DFT results

Er$_2$NO in R$\bar{3}$m | SevenNet-l3i5 (machine-learned potential) (remark: not the ground state) | bulk modulus 167 GPa
ordered ZnSe$_{0.2}$S$_{0.8}$ in I$\bar{4}$m2, evaluated at temperature T = 300 K | r2SCAN | cubic forces at classical thermal displacements percent of harmonic 20 | four phonon percent of heat carrying phonons scattering 15 | tunnelling percent of conductivity 1
Ca$_4$Rh$_7$Sb$_6$ in Im$\bar{3}$m | r2SCAN | mean Bader basin volume (Ca) 12.5 Å³ | mean Bader basin volume (Rh) 20.4 Å³ | mean Bader basin volume (Sb) 23.7 Å³
ZnInGaTeS3 in P1 | r2SCAN+rVV10 shifted to the HSE06 gap | refractive index at 589 nm (at 38° from a) 2.67 | refractive index at 589 nm (at 35° from c) 2.69 | refractive index at 589 nm (at 35° from b) 2.73
Cd$_2$ZnS$_3$ in Imm2 | r2SCAN (remark: signs depend on the cell's orientation) | electrons' part of the Pockels coefficient (r42) 1.94 pm/V | electrons' part of the Pockels coefficient (r51) -1.73 pm/V | electrons' part of the Pockels coefficient (r23) 1.94 pm/V | electrons' part of the Pockels coefficient (r13) -1.75 pm/V | electrons' part of the Pockels coefficient (r33) 0.08 pm/V
double perovskite Ca$_3$OsO$_6$ | r2SCAN | formation energy -2.51 eV per atom
rock-salt MgSe, under uniaxial strain of -1% in the [111] direction | HSE06 | volume 20.2 Å³ per atom
Hf$_2$Ir$_6$B in Fm$\bar{3}$m | Eliashberg theory (on r2SCAN's linear response, with PBEsol's spin-orbit correction) | Sommerfeld coefficient γ in r2SCAN, with any correction for spin-orbit coupling 8.64 mJ/(mol K²) | superconducting temperature by anisotropic Eliashberg theory in r2SCAN, with any correction for spin-orbit coupling 0.0 K | electron-phonon coupling λ in r2SCAN, with any correction for spin-orbit coupling 0.25 | superconducting temperature by isotropic Eliashberg theory in r2SCAN, with any correction for spin-orbit coupling 0.0 K | product of λ and the phonons' mean square energy 99.1 meV² | logarithmic mean energy of the phonons that couple in r2SCAN, with any correction for spin-orbit coupling 16.9 meV
Sr$_2$Te$_3$O$_8$ in C2/c, holes in the valence band | HSE06+SOC (remark: The holes are so heavy that they may hop rather than move in bands, which the calculation assumes) | Seebeck coefficient at 600 K (doping 1e+18 per cm³) 776 μV/K | Seebeck coefficient at 600 K (doping 1e+19 per cm³) 578 μV/K | Seebeck coefficient at 600 K (doping 1e+20 per cm³) 378 μV/K | Seebeck coefficient at 600 K (doping 1e+21 per cm³) 172 μV/K
Mg$_3$IrIn$_3$ in P6$_3$/mmc | r2SCAN | field gradient Vzz (Mg) 2.34 ×10²¹ V/m² | field gradient's asymmetry (Mg) 0.31 | quadrupole coupling size (Mg) 11.3 MHz | highest NQR line (Mg) 3.32 MHz | field gradient Vzz (In) -6.55 ×10²¹ V/m² | field gradient's asymmetry (In) 0.48
Ti$_4$MoCu$_3$ in P4/mmm, under uniaxial strain of -1.6% in the [100] direction | MACE-MPA-0 (machine-learned potential) | volume 14.9 Å³ per atom
NaAgZn2Cl6 in C2/c | r2SCAN+rVV10 shifted to the HSE06 gap | refractive index at 589 nm (at 16° from c) 1.77 | refractive index at 589 nm (along b) 1.78 | refractive index at 589 nm (at 27° from a) 1.79